DFT results

r2SCAN run on Li3 Mg2 Nb1 O6 (space group Fddd, no. 70) finished: volume of the conventional unit cell = 887.0 Å³, number of atoms in the cell = 96
r²SCAN+rVV10 run on Ba2 Ge3 Te1 (space group P21/m, no. 11) finished: volume of the conventional unit cell (Z = 2) = 443.5 Å³
r²SCAN+rVV10 run on Cl1 F2 In3 (space group P213, no. 198) finished: volume of the conventional unit cell = 555.6 Å³, number of atoms in the cell = 24
rVV10 run on S1 Se1 Te2 Zr2 (space group P3m1, no. 156) finished: volume of the conventional unit cell = 168.0 Å³, number of formula units Z = 1
r²SCAN+SOC run on Ag1 As1 Sc2 Se2 (space group I-4m2, no. 119) finished: volume of the conventional unit cell = 333.1 Å³, number of atoms in the cell = 12
PBE run on D019 Fe3Ga (space group P63/mmc) finished: volume of the conventional unit cell (8 atoms) = 97.14 Å³
PBEsol run on In2SbAs (space group P-4m2) finished: volume of the conventional unit cell (4 atoms) = 125.6 Å³
PET-OMat-S (machine-learned potential) run on hafnium silicate (HfSiO4) (space group Cmmm, no. 65) finished: volume of the conventional unit cell = 124.1 Å³, number of formula units Z = 2
r2SCAN run on NaNbSi2O7·3H2O (space group P1, no. 1) finished: volume of the conventional unit cell (Z = 2) = 393.2 Å³
PBE+D3 run on Mg1 Sr1 (space group Pm-3m, no. 221) finished: volume of the conventional unit cell = 73.17 Å³, number of atoms in the cell = 2
r2SCAN run on Cs1 Hg1 Rb1 (space group R3m, no. 160) finished: volume of the conventional unit cell (hexagonal axes, Z = 3) = 616.4 Å³, volume per atom = 68.49 Å³
MACE-MPA-0 (machine-learned potential) run on lithium thioindate (LiInS2) (space group R3m, no. 160) finished: volume of the conventional unit cell (hexagonal axes, Z = 3) = 252.1 Å³
MACE-MPA-0 (machine-learned potential) run on Sc2S2Se (space group Immm) finished: volume of the conventional unit cell (10 atoms) = 228.7 Å³
PET-MAD-S 1.6 (machine-learned potential) run on Ba1 Cu2 La1 Sb2 (space group P-3m1, no. 164) finished: volume of the conventional unit cell (6 atoms) = 160.9 Å³
r²SCAN+rVV10 run on Mo3 Te5 (space group Cm, no. 8) finished: volume of the conventional unit cell = 2472 Å³, number of atoms in the cell = 96
PET-OMAD-S (machine-learned potential) run on Hf1 Mo1 S4 (space group Cmmm, no. 65) finished: volume of the conventional unit cell (Z = 2) = 239.1 Å³
PBEsol run on Cd1 K1 Li1 O2 (space group P3m1, no. 156) finished: volume of the conventional unit cell (Z = 1) = 71.71 Å³, volume per atom = 14.34 Å³
r²SCAN+SOC run on Ta1 Ti1 W1 (space group Amm2, no. 38) finished: volume of the conventional unit cell = 201.3 Å³, number of formula units Z = 4, volume per atom = 16.78 Å³
vdW-DF3-opt1 run on strontium orthostannate (Sr2SnO4) (space group Pbam, no. 55) finished: volume of the conventional unit cell (Z = 2) = 206.2 Å³
HSE06 run on Ga3 Ge2 Ir1 Mg3 (space group P-62m, no. 189) finished: volume of the conventional unit cell = 158.8 Å³, number of atoms in the cell = 9, volume per atom = 17.64 Å³
r2SCAN run on TiTaWAl (space group P4mm) finished: volume of the conventional unit cell (4 atoms) = 65.68 Å³
rSCAN run on Sb1 Sc2 Se1 (space group P-6m2, no. 187) finished: volume of the conventional unit cell (Z = 1) = 93.67 Å³
HISS run on Cu2InGaS4 (space group I-4) finished: volume of the conventional unit cell = 319.2 Å³, number of formula units Z = 2
r²SCAN+U run on Cu1 In2 O6 Ti1 (space group P1, no. 1) finished: volume of the conventional unit cell = 114.7 Å³, number of atoms in the cell = 10